{"formula": "Mo3WS8", "sg": "P-6m2, #187", "xc": "PBE+D3(BJ)", "cell volume V [Å³]": 207.7, "number of formula units Z": 1, "volume per atom [Å³]": 17.31}
{"formula": "Co2PAs2Cl", "sg": "P21", "xc": "SevenNet-0 (machine-learned potential)", "conventional cell volume [Å³]": 179.9, "number of atoms in the cell": 12}
{"formula": "L12 Ni3Ge", "sg": "Pm-3m, #221", "xc": "DFT-LDA", "cell volume (Z = 1) [Å³]": 42.43, "volume per atom [Å³]": 10.61}
{"formula": "Bi3RuFe2O9", "sg": "P-3m1, #164", "xc": "r2SCAN meta-GGA", "unit cell volume (Z = 1) [Å³]": 186.9, "volume per atom [Å³]": 12.46}
{"formula": "cristobalite-type PNO", "sg": "I212121, #24", "xc": "DFT-LDA", "volume of the conventional unit cell (Z = 4) [Å³]": 146.9}
{"formula": "cubic FeGe", "xc": "r2SCAN meta-GGA", "volume of the conventional unit cell [Å³]": 105.4, "number of atoms in the cell": 8}
{"formula": "Ta5VAg2", "sg": "P-4m2, #115", "xc": "GGA-PBEsol", "conventional cell volume (8 atoms) [Å³]": 135.0}
{"formula": "PbB2O3F2", "sg": "P31m, #157", "xc": "DFT-LDA", "unit-cell volume (Z = 1) [Å³]": 78.20}
{"formula": "ZrF4", "sg": "P21/c, #14", "xc": "MACE-MPA-0 (machine-learned potential)", "unit cell volume [Å³]": 254.9, "number of formula units Z": 4, "volume per atom [Å³]": 12.75}
{"formula": "MnFeAl4", "sg": "P4/mmm", "xc": "PET-OMat-S (machine-learned potential)", "cell volume V (6 atoms) [Å³]": 78.28}
{"formula": "PdPt3Ge4", "sg": "Pm, #6", "xc": "GGA-PBE", "cell volume V (8 atoms) [Å³]": 134.8, "volume per atom [Å³]": 16.85}
{"formula": "CrZnSbTe", "sg": "P3m1, #156", "xc": "r2SCAN meta-GGA", "unit cell volume [Å³]": 100.4, "number of atoms in the cell": 4}
{"formula": "MgCd2Se3", "sg": "P-3m1, #164", "xc": "MS0", "cell volume V [Å³]": 133.5, "number of formula units Z": 1}
{"formula": "Sn2PbSiO8", "sg": "I-4m2", "xc": "MACE-MPA-0 (machine-learned potential)", "unit cell volume [Å³]": 304.5, "number of formula units Z": 2}
{"formula": "TiNbGe2", "sg": "Amm2, #38", "xc": "GGA-PBEsol", "volume of the conventional unit cell (Z = 2) [Å³]": 129.4}
{"formula": "CdSe", "sg": "Fm-3m, #225", "xc": "PET-MAD-S 1.6 (machine-learned potential)", "cell volume (Z = 4) [Å³]": 183.4}